DFT results

Within PBEsol+DMFT, Sc3Ni2Zn [P4/mmm] (+2.4% biaxial strain in the (100) plane) is found to have an electronic heat capacity coefficient γ of 10.602 mJ/(mol K²).
Within r²SCAN, Mg4Ag2Ga5 [P2/m] is found to have an energy above hull of 47 meV/atom, a cohesive energy of 2.55 eV/atom, a states at Fermi level of 0.32 per eV per atom, an unenhanced Sommerfeld coefficient of 8.1 mJ/(mol K²) and a density of 5.49 g/cm³.
AgIn2S4 [Fd-3m] was studied in r²SCAN, where its energy above hull equals 96 meV/atom, its cohesive energy equals 3.30 eV/atom, its states at Fermi level equals 0.99 per eV per atom, its unenhanced Sommerfeld coefficient equals 16.38 mJ/(mol K²) and its density equals 4.89 g/cm³.
Within PBEsol+DMFT, orthorhombic ScTiAu$_2$ [No. 25] (3 + 3 superlattice) is found to have an electronic heat capacity coefficient γ of 13.068 mJ/(mol K²).
tetragonal MgP$_2$ [No. 98] was studied in PET-OMAD-S (machine-learned potential), where its lowest optical phonon at the zone centre (negative if imaginary) equals 106.9 cm⁻¹, its mean linear thermal expansion coefficient at 300 K equals 4.307 10⁻⁶/K, its mean Grüneisen parameter at 300 K equals 0.347, its heat capacity at constant pressure at 300 K equals 64.74 J/(mol K) and its entropy at 298.15 K equals 76.08 J/(mol K).
orthorhombic ZnVO$_3$ [No. 63] was studied in r2SCAN+U, where its isochoric heat capacity (50 K) equals 15.0 J/(mol K), its isochoric heat capacity (100 K) equals 40.5 J/(mol K), its isochoric heat capacity (200 K) equals 75.0 J/(mol K), its isochoric heat capacity (298 K) equals 93.5 J/(mol K), its isochoric heat capacity (600 K) equals 114.5 J/(mol K) and its isochoric heat capacity (1000 K) equals 120.5 J/(mol K).
Within r²SCAN, tetragonal Sc$_2$RhZn [No. 123] is found to have an energy above hull of 12 meV/atom, a cohesive energy of 4.47 eV/atom, a states at Fermi level of 0.52 per eV per atom, an unenhanced Sommerfeld coefficient of 4.92 mJ/(mol K²) and a density of 6.12 g/cm³.
Within r²SCAN, HoMnCu4P3 [Pnma] is found to have an energy above hull of 0.0 meV/atom, a states at Fermi level of 0.05 per eV per atom, an unenhanced Sommerfeld coefficient of 0.99 mJ/(mol K²), a density of 7.38 g/cm³ and a net moment without 4f moments of 0.00 μB per formula unit.
monoclinic TlNp$_2$F$_8$ [No. 12] was studied in r²SCAN, where its energy above hull equals 12 meV/atom, its cohesive energy equals 5.34 eV/atom, its states at Fermi level equals 0.78 per eV per atom, its unenhanced Sommerfeld coefficient equals 20.2 mJ/(mol K²), its density equals 7.91 g/cm³ and its formation energy with spin-orbit coupling equals -3.683 eV/atom.
tetragonal Sr$_2$Pt$_3$Ga$_4$Al [No. 115] was studied in r²SCAN, where its energy above hull equals 64 meV/atom, its cohesive energy equals 4.39 eV/atom, its states at Fermi level equals 0.46 per eV per atom, its unenhanced Sommerfeld coefficient equals 10.7 mJ/(mol K²), its density equals 8.89 g/cm³ and its formation energy with spin-orbit coupling equals -0.811 eV/atom.
Within r²SCAN, orthorhombic Pd$_4$AuAl [No. 65] is found to have an energy above hull of 53 meV/atom, a cohesive energy of 4.32 eV/atom, a states at Fermi level of 0.35 per eV per atom, an unenhanced Sommerfeld coefficient of 4.86 mJ/(mol K²), a density of 11.92 g/cm³ and a formation energy with spin-orbit coupling of -0.424 eV/atom.
trigonal Co$_2$Ga$_2$Ge [No. 164] was studied in PBEsol+DMFT, where its electronic heat capacity coefficient γ equals 9.795 mJ/(mol K²).
orthorhombic Mg$_2$Ir$_3$Si [No. 65] was studied in r²SCAN, where its energy above hull equals 0.0 meV/atom, its cohesive energy equals 5.52 eV/atom, its states at Fermi level equals 0.18 per eV per atom, its unenhanced Sommerfeld coefficient equals 2.52 mJ/(mol K²), its density equals 13.02 g/cm³ and its formation energy with spin-orbit coupling equals -0.583 eV/atom.
Within r²SCAN, Pd3InSn2 [Cmcm] is found to have an energy above hull of 31 meV/atom, a cohesive energy of 4.03 eV/atom, a states at Fermi level of 0.44 per eV per atom, an unenhanced Sommerfeld coefficient of 6.18 mJ/(mol K²), a density of 9.23 g/cm³ and a formation energy with spin-orbit coupling of -0.490 eV/atom.
tetragonal Zn$_2$InBi$_2$ [No. 139] was studied in r2SCAN+rVV10, where its energy above hull equals 117 meV/atom, its cohesive energy equals 2.12 eV/atom, its states at Fermi level equals 0.34 per eV per atom, its unenhanced Sommerfeld coefficient equals 3.95 mJ/(mol K²), its density equals 8.53 g/cm³ and its formation energy with spin-orbit coupling equals 0.106 eV/atom.
tetragonal La$_2$IrPt$_4$Ga$_3$ [No. 115] was studied in r²SCAN, where its energy above hull equals 113 meV/atom, its cohesive energy equals 5.53 eV/atom, its states at Fermi level equals 0.71 per eV per atom, its unenhanced Sommerfeld coefficient equals 16.7 mJ/(mol K²), its density equals 12.56 g/cm³ and its formation energy with spin-orbit coupling equals -0.893 eV/atom.
Within PBEsol+DMFT, hexagonal IrRh [No. 187] is found to have an electronic heat capacity coefficient γ of 7.246 mJ/(mol K²).
monoclinic SrCaLaBiO$_6$ [No. 7] was studied in r²SCAN, where its isochoric heat capacity (50 K) equals 43 J/(mol K), its isochoric heat capacity (100 K) equals 101 J/(mol K), its isochoric heat capacity (200 K) equals 174 J/(mol K), its isochoric heat capacity (298 K) equals 208 J/(mol K), its isochoric heat capacity (600 K) equals 237 J/(mol K) and its isochoric heat capacity (1000 K) equals 245 J/(mol K).
Within PBEsol+DMFT, rhombohedral TaNbS$_4$ [No. 160] is found to have an electronic heat capacity coefficient γ of 8.052 mJ/(mol K²).
cubic Ti$_4$Mn$_2$N [No. 227] (double counting: fixed, bands: pbesol, kelvin: 600) was studied in PBEsol+DMFT at 600 K with a fixed double counting, where its magnetic ions' share of the states at the poorer edge of the gap by DMFT, taken as 0 if there is no gap or a wide band sets it equals 0.00 % and its electronic heat capacity coefficient by DMFT equals 26.6 mJ/(mol K²).
Within r²SCAN, cubic ScIrPtAl [No. 216] is found to have an energy above hull of 102 meV/atom, a cohesive energy of 6.18 eV/atom, a states at Fermi level of 0.54 per eV per atom, an unenhanced Sommerfeld coefficient of 5.04 mJ/(mol K²), a density of 12.32 g/cm³ and a formation energy with spin-orbit coupling of -1.050 eV/atom.
Within r²SCAN, monoclinic Cu$_3$(OH)$_2$F$_4$ [No. 14] is found to have a vibrational entropy (50 K) of 15 J/(mol K), a vibrational entropy (100 K) of 58 J/(mol K), a vibrational entropy (200 K) of 145 J/(mol K), a vibrational entropy (298 K) of 216 J/(mol K), a vibrational entropy (600 K) of 367 J/(mol K) and a vibrational entropy (1000 K) of 493 J/(mol K).
hexagonal Ti$_3$Co$_2$Au$_3$ [No. 189] (at 4 GPa) was studied in PBEsol+DMFT, where its electronic heat capacity coefficient γ equals 19.744 mJ/(mol K²).
tetragonal Y$_2$Co$_3$P$_4$ [No. 115] was studied in r2SCAN+DMFT at 600 K with a fixed double counting, where its magnetic ions' share of the states at the poorer edge of the gap by DMFT, taken as 0 if there is no gap or a wide band sets it equals 0.00 % and its electronic heat capacity coefficient by DMFT equals 26.01 mJ/(mol K²).
Within r²SCAN, monoclinic CrTi$_4$S$_8$ [No. 12] is found to have an energy above hull of 0.0 meV/atom, a cohesive energy of 5.03 eV/atom, a states at Fermi level of 0.39 per eV per atom, an unenhanced Sommerfeld coefficient of 12.0 mJ/(mol K²) and a density of 3.54 g/cm³.
monoclinic PtPBr$_2$ [No. 8] was studied in r2SCAN+rVV10, where its energy above hull equals 41 meV/atom, its cohesive energy equals 3.61 eV/atom, its states at Fermi level equals 0.28 per eV per atom, its unenhanced Sommerfeld coefficient equals 2.64 mJ/(mol K²), its density equals 6.84 g/cm³ and its formation energy with spin-orbit coupling equals -0.441 eV/atom.
When Nd2S3 (Pnma) is measured, the standard entropy is 185.4 J/(mol K) (orthorhombic, 298 K). Within r²SCAN, Nd2S3 [Pnma] is found to have a vibrational entropy (50 K) of 15.5 J/(mol K), a vibrational entropy (100 K) of 52.0 J/(mol K), a vibrational entropy (200 K) of 116.0 J/(mol K), a vibrational entropy (298 K) of 160.5 J/(mol K), a vibrational entropy (600 K) of 244.5 J/(mol K) and a vibrational entropy (1000 K) of 307.5 J/(mol K).
rhombohedral CaLaAsTe [No. 160] was studied in PET-OMAD-S (machine-learned potential), where its lowest optical phonon at the zone centre (negative if imaginary) equals 89.25 cm⁻¹, its mean linear thermal expansion coefficient at 300 K equals 14.01 10⁻⁶/K, its thermal expansion coefficient across the c axis at 300 K equals 1.112 10⁻⁶/K, its thermal expansion coefficient along the c axis at 300 K equals 39.81 10⁻⁶/K, its mean Grüneisen parameter at 300 K equals 1.371 and its heat capacity at constant pressure at 300 K equals 98.48 J/(mol K).
Experiment gives PdBr2 (P21/c) a standard entropy of 125 J/(mol K) (298 K, transpiration). Within r2SCAN+rVV10, PdBr2 [C2/c] is found to have a vibrational entropy (50 K) of 24.6 J/(mol K), a vibrational entropy (100 K) of 54.6 J/(mol K), a vibrational entropy (200 K) of 97.5 J/(mol K), a vibrational entropy (298 K) of 125.4 J/(mol K), a vibrational entropy (600 K) of 176.4 J/(mol K) and a vibrational entropy (1000 K) of 214.2 J/(mol K).
monoclinic AuBiSb [No. 5] was studied in r2SCAN+rVV10, where its energy above hull equals 53 meV/atom, its cohesive energy equals 3.03 eV/atom, its states at Fermi level equals 0.32 per eV per atom, its unenhanced Sommerfeld coefficient equals 2.25 mJ/(mol K²), its density equals 10.33 g/cm³ and its formation energy with spin-orbit coupling equals 0.052 eV/atom.
Within r²SCAN, tetragonal Sr$_5$CaMg [No. 123] is found to have an energy above hull of 97 meV/atom, a cohesive energy of 1.76 eV/atom, a states at Fermi level of 0.73 per eV per atom, an unenhanced Sommerfeld coefficient of 12.04 mJ/(mol K²) and a density of 2.33 g/cm³.
cubic Ti$_3$SnO [No. 221] was studied in PBEsol+DMFT, where its electronic heat capacity coefficient γ equals 36.510 mJ/(mol K²).